{"formula": "cubic zinc(II) selenide", "case": "Br_{Se}, growth conditions most conducive to defect formation", "xc": "r2SCAN with HSE06 band edges", "defect formation energy of the +1 charge state for EF at the valence band edge [eV]": -1.03, "defect formation energy of the 0 charge state for EF at the valence band edge [eV]": 1.37}
{"formula": "Sr2O(CN2)", "sg": "R-3m", "case": "interstitial O, in the growth that favours it most", "xc": "r2SCAN with HSE06 band edges", "remark": "further charges may be stable", "defect formation energy of the 0 charge state for EF at the valence band edge [eV]": 3.98, "defect formation energy of the -1 charge state for EF at the valence band edge [eV]": 6.44, "defect formation energy of the -2 charge state for EF at the valence band edge [eV]": 8.70}
{"formula": "S3SeW2", "sg": "Pm", "case": "S_{i}, growth conditions most conducive to defect formation", "xc": "r2SCAN+rVV10 with HSE06 band edges", "defect formation energy of the +1 charge state for EF at the valence band edge [eV]": 3.74, "defect formation energy of the 0 charge state for EF at the valence band edge [eV]": 3.42}
{"formula": "BaBi2Mg2", "sg": "P-3m1", "case": "Bi_{i}, growth conditions most conducive to defect formation", "xc": "r2SCAN+rVV10 with HSE06 band edges", "remark": "further charges may be stable", "defect formation energy of the -3 charge state for EF at the valence band edge [eV]": 5.86}
{"formula": "BiIrS", "sg": "P213", "case": "Br on S's site, in the growth that favours it most", "xc": "r2SCAN with HSE06 band edges", "remark": "further charges may be stable", "defect formation energy of the +1 charge state for EF at the valence band edge [eV]": 0.78, "defect formation energy of the 0 charge state for EF at the valence band edge [eV]": 2.17}
{"formula": "B5O12Tm3", "sg": "Pmna", "case": "Tm_{i}, growth conditions most conducive to defect formation", "xc": "r2SCAN with HSE06 band edges", "defect formation energy of the -3 charge state for EF at the valence band edge [eV]": 31.59}
{"formula": "calcium titanosilicate", "sg": "C2/c", "case": "Fe_{Ti}, growth conditions most conducive to defect formation", "xc": "r2SCAN with HSE06 band edges", "remark": "further charges may be stable", "defect formation energy of the -1 charge state for EF at the valence band edge [eV]": 3.04, "defect formation energy of the -2 charge state for EF at the valence band edge [eV]": 7.22}
{"formula": "polonium(IV) oxide", "sg": "Fm-3m", "case": "Y_{Po}, growth conditions most conducive to defect formation", "xc": "r2SCAN with HSE06 band edges", "remark": "further charges may be stable", "defect formation energy of the +3 charge state for EF at the valence band edge [eV]": -0.36, "defect formation energy of the +2 charge state for EF at the valence band edge [eV]": 0.37, "defect formation energy of the +1 charge state for EF at the valence band edge [eV]": 0.94, "defect formation energy of the -1 charge state for EF at the valence band edge [eV]": 1.58}
{"formula": "AsSbSe3", "sg": "Pnma", "case": "F_{Se}, 4c position, (x, y, z) = (0.17, 0.25, 0.97), growth chemical potentials minimizing the defect's E_form", "xc": "r2SCAN+rVV10 with HSE06 band edges", "defect formation energy of the +1 charge state for EF at the valence band edge [eV]": 0.07, "defect formation energy of the -1 charge state for EF at the valence band edge [eV]": 1.65}
{"formula": "cesium tetrafluoroantimonate", "sg": "Pbam", "case": "Sr_{Cs}, 4h site at (0.14, 0.76, 0.5), under the most favorable growth conditions for the defect", "xc": "r2SCAN with HSE06 band edges", "defect formation energy of the +1 charge state for EF at the valence band edge [eV]": -1.87, "defect formation energy of the 0 charge state for EF at the valence band edge [eV]": 1.28, "defect formation energy of the -1 charge state for EF at the valence band edge [eV]": 6.67}
{"formula": "Hf3N2O3", "sg": "Cmcm", "case": "S_{N}, growth conditions most conducive to defect formation", "xc": "r2SCAN with HSE06 band edges", "defect formation energy of the 0 charge state for EF at the valence band edge [eV]": 3.33, "defect formation energy of the -1 charge state for EF at the valence band edge [eV]": 6.53, "defect formation energy of the -2 charge state for EF at the valence band edge [eV]": 10.66, "defect formation energy of the -3 charge state for EF at the valence band edge [eV]": 15.07}
{"formula": "Y4Si2O7S3", "sg": "I41/amd", "case": "F on O's site, site 16h at 0 0.02 0.17, in the growth that favours it most", "xc": "r2SCAN with HSE06 band edges", "defect formation energy of the +1 charge state for EF at the valence band edge [eV]": -1.19, "defect formation energy of the -1 charge state for EF at the valence band edge [eV]": 5.39}
{"formula": "8H-carborundum", "sg": "P6_3mc", "case": "B_{C}, growth environment in which the defect forms most readily, lattice site 2b (1/3, 2/3, 0.22)", "xc": "r2SCAN with HSE06 band edges", "defect formation energy of the +1 charge state for EF at the valence band edge [eV]": 1.66, "defect formation energy of the 0 charge state for EF at the valence band edge [eV]": 2.04, "defect formation energy of the -1 charge state for EF at the valence band edge [eV]": 2.94}
{"formula": "Ga4MgO7", "sg": "C2/c", "case": "Mn_{Mg}, growth conditions most conducive to defect formation", "xc": "r2SCAN with HSE06 band edges", "defect formation energy of the +2 charge state for EF at the valence band edge [eV]": -3.51, "defect formation energy of the +1 charge state for EF at the valence band edge [eV]": -2.78}
{"formula": "CaSe2Sr", "sg": "P4/nmm", "case": "La_{Sr}, growth conditions most conducive to defect formation", "xc": "r2SCAN+rVV10 with HSE06 band edges", "remark": "further charges may be stable", "defect formation energy of the +1 charge state for EF at the valence band edge [eV]": -2.31}
{"formula": "Cd3ZnSe4", "sg": "P-43m", "case": "Li on Cd's site, in the growth that favours it most", "xc": "r2SCAN+rVV10 with HSE06 band edges", "remark": "further charges may be stable", "defect formation energy of the +1 charge state for EF at the valence band edge [eV]": 1.38, "defect formation energy of the 0 charge state for EF at the valence band edge [eV]": 1.03, "defect formation energy of the -1 charge state for EF at the valence band edge [eV]": 1.16}
{"formula": "brannerite cadmium metavanadate", "case": "vanadium self-interstitial, growth conditions most conducive to defect formation", "xc": "r2SCAN with HSE06 band edges", "remark": "further charges may be stable", "defect formation energy of the +4 charge state for EF at the valence band edge [eV]": -6.81, "defect formation energy of the +3 charge state for EF at the valence band edge [eV]": -4.83, "defect formation energy of the +2 charge state for EF at the valence band edge [eV]": -2.72, "defect formation energy of the +1 charge state for EF at the valence band edge [eV]": 0.26}
{"formula": "H7LiMg2Ru", "sg": "P6_3/mmc", "case": "Al_{Mg}, chemical potential limit: equilibrium with host decomposition phases", "xc": "r2SCAN with HSE06 band edges", "defect formation energy of the +1 charge state for EF at the valence band edge [eV]": -1.06, "defect formation energy of the 0 charge state for EF at the valence band edge [eV]": 3.40}
{"formula": "2H-tin(IV) sulfide", "case": "Sn_{S}, growth conditions most conducive to defect formation", "xc": "r2SCAN+rVV10 with HSE06 band edges", "remark": "further charges may be stable", "defect formation energy of the +4 charge state for EF at the valence band edge [eV]": -4.14, "defect formation energy of the +3 charge state for EF at the valence band edge [eV]": -2.64, "defect formation energy of the +2 charge state for EF at the valence band edge [eV]": -1.21, "defect formation energy of the +1 charge state for EF at the valence band edge [eV]": 0.64, "defect formation energy of the 0 charge state for EF at the valence band edge [eV]": 2.31, "defect formation energy of the -1 charge state for EF at the valence band edge [eV]": 4.58}
{"formula": "InGa3N4", "sg": "P3m1", "case": "Ho on In's site, in equilibrium with the phases into which the crystal would decompose", "xc": "r2SCAN with HSE06 band edges", "defect formation energy of the 0 charge state for EF at the valence band edge [eV]": 0.93}
{"formula": "SrAg2SiS4", "sg": "I222", "case": "Al on Si's site, in the growth that favours it most", "xc": "r2SCAN with HSE06 band edges", "defect formation energy of the 0 charge state for EF at the valence band edge [eV]": 0.04, "defect formation energy of the -1 charge state for EF at the valence band edge [eV]": 0.07}
{"formula": "Bi6MgO16S2", "sg": "C2", "case": "F_{O}, 2b site (0, 0.28, 0.5), under growth conditions most favorable to the defect", "xc": "r2SCAN with HSE06 band edges", "defect formation energy of the +1 charge state for EF at the valence band edge [eV]": -2.03, "defect formation energy of the 0 charge state for EF at the valence band edge [eV]": 1.62, "defect formation energy of the -1 charge state for EF at the valence band edge [eV]": 5.29, "defect formation energy of the -2 charge state for EF at the valence band edge [eV]": 9.63, "defect formation energy of the -3 charge state for EF at the valence band edge [eV]": 13.93}
{"formula": "sillenite-type Bi12GeO20", "case": "N_{O}, 8c position, (x, y, z) = (0.3, 0.3, 0.3), growth chemical potentials minimizing the defect's E_form", "xc": "r2SCAN with HSE06 band edges", "remark": "further charges may be stable", "defect formation energy of the +3 charge state for EF at the valence band edge [eV]": -0.43, "defect formation energy of the +2 charge state for EF at the valence band edge [eV]": 0.83, "defect formation energy of the +1 charge state for EF at the valence band edge [eV]": 2.67, "defect formation energy of the 0 charge state for EF at the valence band edge [eV]": 3.51, "defect formation energy of the -1 charge state for EF at the valence band edge [eV]": 4.57}
{"formula": "Mg4N4Zr", "sg": "P-1", "case": "Mg_{i}, growth conditions most conducive to defect formation", "xc": "r2SCAN with HSE06 band edges", "remark": "further charges may be stable", "defect formation energy of the +2 charge state for EF at the valence band edge [eV]": -1.07, "defect formation energy of the +1 charge state for EF at the valence band edge [eV]": 1.00}